First-principles data

Within r2SCAN, MgHf(BO3)2 [R-3] is found to have a unit-cell volume (hexagonal axes) of 292.5 Å³ and a number of formula units Z of 3. HfSnS4 [Cmmm] was studied in PBE, where its cell volume V (Z = 2) equals 282.2 Å³. Within r2SCAN, Mg2Cu3As [R-3m] is found to have a unit-cell volume (hexagonal axes, Z = 3) of 266.3 Å³. Na2Cu2HfS4 [C2/m] was studied in HSE06, where its unit cell volume equals 335.3 Å³ and its number of atoms in the cell equals 18. Within optB86b-vdW, BiGeTe3 [P-31m] is found to have a conventional cell volume of 337.2 Å³ and a number of formula units Z of 2. Within r2SCAN+rVV10, AuIn [Pm-3m] is found to have a cell volume of 40.64 Å³ and a number of formula units Z of 1. Within r2SCAN, ZrSiSe (zirconium silicon selenide) [P4/nmm] is found to have a volume of the unit cell of 112.7 Å³, a number of atoms in the cell of 6 and a volume per atom of 18.79 Å³. Within PBE+U, K3LiMn2F8 [P-3m1] is found to have a unit-cell volume of 233.8 Å³ and a number of formula units Z of 1. Within r2SCAN, AcOBr [P4/nmm] is found to have a volume of the unit cell (6 atoms) of 141.0 Å³ and a volume per atom of 23.50 Å³. Rb2MnF5 [P4/mmm] was studied in PBEsol, where its volume of the conventional unit cell equals 149.1 Å³ and its number of formula units Z equals 1. Within PBEsol, Ga2Te3 (gallium sesquitelluride) [Imm2] is found to have a unit cell volume (Z = 2) of 304.4 Å³. vacancy-ordered double perovskite cesium hexaiodohafnate was studied in PBEsol, where its volume of the unit cell (Z = 4) equals 1530 Å³. phenacite-type dilithium tungstate was studied in r2SCAN, where its unit-cell volume (hexagonal axes) equals 1701 Å³ and its number of atoms in the cell equals 126. Within WC, InNaO [P4/mmm] is found to have a unit cell volume of 50.50 Å³ and a number of formula units Z of 1. Co6Fe3Al2In [Immm] was studied in r2SCAN, where its volume of the unit cell equals 286.0 Å³ and its number of formula units Z equals 2. Within PET-OMat-S (machine-learned potential), NiMnSb [I-4m2] (remark: not the ground state) is found to have a volume of the conventional unit cell (Z = 2) of 103.5 Å³. rocksalt yttrium monosulphide was studied in r2SCAN, where its cell volume (8 atoms) equals 168.4 Å³. Within r2SCAN, MgTa2O6 (magnesium ditantalate) [P321] is found to have a unit cell volume of 309.7 Å³ and a number of atoms in the cell of 27. Al2NP [P3m1] was studied in PBE, where its conventional cell volume equals 183.2 Å³, its number of formula units Z equals 3 and its volume per atom equals 15.26 Å³. Within r2SCAN, YAgSe2 [P3m1] is found to have a unit cell volume (Z = 1) of 105.5 Å³. Within rigid-ion Morse (force field), BaCu2O2 [I4_1/amd] (remark: doubtful: it relaxed to a cell whose proportions differ from the given one's by over 8%) is found to have a conventional cell volume of 320.8 Å³, a number of formula units Z of 4 and a volume per atom of 16.04 Å³. Within PBEsol, CaSc2Zn6 [P6/mmm] is found to have a unit cell volume of 159.2 Å³, a number of atoms in the cell of 9 and a volume per atom of 17.69 Å³. EuRe4Si2 [Cmmm] was studied in PBE, where its conventional cell volume equals 240.4 Å³, its number of formula units Z equals 2 and its volume per atom equals 17.17 Å³. NaLiBa2Pd2H6 [P-3m1] was studied in PBEsol, where its volume of the unit cell equals 178.7 Å³ and its number of formula units Z equals 1.